First-principles data

When rhombohedral CsNaO (R-3m, #166) is calculated with rev-vdW-DF2, the unit cell volume (hexagonal axes, Z = 6) is 419.4 Å³.